PET-OMat-S (machine-learned potential) predicts that Ca3Mg [No. 221] has a conventional cell volume (Z = 1) of 144.8 Å³. r²SCAN+D4 predicts that alpha-MgH2 has a unit cell volume (6 atoms) of 59.58 Å³. r²SCAN+rVV10 predicts that TaPb7S2 [No. 164] has a cell volume (20 atoms) of 534.8 Å³ and a volume per atom of 26.74 Å³. HSE12s gives Mn2AlGe [No. 107] a cell volume V of 105.1 Å³ and a number of atoms in the cell of 8. PET-OMat-S (machine-learned potential) gives NiPt3Si4 [No. 6] a unit cell volume of 116.3 Å³ and a number of formula units Z of 1. r2SCAN gives HoMn6Sn4Ge2 [No. 191] a volume of the conventional unit cell of 231.0 Å³ and a number of formula units Z of 1. r2SCAN gives NaAsSe2 [No. 9] a unit cell volume of 429.4 Å³ and a number of formula units Z of 4. r2SCAN gives Zr5InSb2 [I4/mcm] a cell volume V (Z = 4) of 714.2 Å³.